We ran DFT (PBEsol) on tetragonal Rh₃Pt in I4/mmm and found that its unit cell volume (8 atoms) is 110.9 Å³.
We ran HSE06 hybrid DFT on rhombohedral calcium hafnium sulfide in R-3 and found that its unit cell volume (hexagonal axes, 30 atoms) is 706.9 Å³.
We ran DFT-LDA on quicklime and found that its unit cell volume (8 atoms) is 104.4 Å³.
When rhombohedral BiSb₃S₆ in R3m is calculated with r2SCAN+rVV10, the unit cell volume (hexagonal axes, Z = 3) is 744.0 Å³.